EuZnIn intermetallic [Imm2, orthorhombic]; DFT (r2SCAN); cell volume V (12 atoms) 300.8 Å³
potassium gallium tin phosphide KGa5SnP6 [P3m1, trigonal]; hybrid DFT (HSE06); unit-cell volume 290.4 Å³; number of atoms in the cell 13
gallium telluride Ga2Te5 [I4/m, tetragonal]; AM05; unit cell volume (Z = 2) 437.6 Å³
hcp Pb; EAM (force field); unit cell volume (2 atoms) 60.86 Å³
C10H11N3O2 [P-1, triclinic]; r2SCAN+rVV10; conventional cell volume (Z = 2) 478.4 Å³
h-ScN [P63/mmc]; DFT-PBEsol; unit cell volume 52.56 Å³; number of atoms in the cell 4
Ag2GaBSe4 [I-4]; PBEsol+D3; unit cell volume (16 atoms) 340.8 Å³
Sc2S2Te [Immm]; DFT-PBEsol; unit cell volume (10 atoms) 240.6 Å³
beta-Sn [I41/amd]; DFT-PBE; conventional cell volume 113.6 Å³; number of atoms in the cell 4; volume per atom 28.40 Å³
spinel TiS2; PET-OMAD-S (machine-learned potential); cell volume V 885.7 Å³; number of formula units Z 16; volume per atom 18.45 Å³
AgAu2Pb intermetallic [Cmc2_1, orthorhombic]; hybrid DFT (HSE06); unit cell volume 336.1 Å³; number of formula units Z 4; volume per atom 21.01 Å³
rock-salt TmAs [Fm-3m]; vdW-DF2; volume of the conventional unit cell (Z = 4) 203.4 Å³
barium aluminum silicide Ba2AlSi [Amm2, orthorhombic]; DFT (r2SCAN); unit cell volume (Z = 2) 279.2 Å³; volume per atom 34.90 Å³
Na5Cl4I [P4/mmm, tetragonal]; DFT-PBE; volume of the conventional unit cell 263.9 Å³; number of atoms in the cell 10; volume per atom 26.39 Å³
GaIn2AlAs2P2 [Cmm2, orthorhombic]; DFT-PBEsol; unit-cell volume 383.8 Å³; number of atoms in the cell 16; volume per atom 23.99 Å³
manganese iron sulfide MnFeS2 [P-4m2, tetragonal]; vdW-DF-cx; volume of the unit cell (4 atoms) 63.48 Å³